Q: What does r2SCAN50 give for ScSe3Y in No. 11?
A: The unit cell volume is 266.9 Å³ and the number of atoms in the cell is 10.

Q: What does HSE06 hybrid DFT give for AlLaN2 in No. 122?
A: The unit cell volume (16 atoms) is 223.8 Å³.

Task: estimate the HSE06 hybrid DFT result for BeCdHgTe3 in Cm.
Answer: unit cell volume (12 atoms) 364.6 Å³

Q: What does DFT (PBE) give for CdS4Yb2 thiospinel?
A: The unit cell volume (56 atoms) is 1407 Å³.

Task: estimate the r2SCAN+rVV10 result for orthorhombic O4SnW.
Answer: unit cell volume 325.0 Å³ and number of formula units Z 4

Task: estimate the HSEsol result for cubic NSc.
Answer: unit cell volume 88.72 Å³ and number of atoms in the cell 8

Task: estimate the SevenNet-l3i5 (machine-learned potential) result for O3SrZr in No. 63.
Answer: unit cell volume (Z = 8) 575.4 Å³

Task: estimate the PET-OMAD-S (machine-learned potential) result for S4SrZn3 in No. 123.
Answer: unit cell volume 152.3 Å³ and number of atoms in the cell 8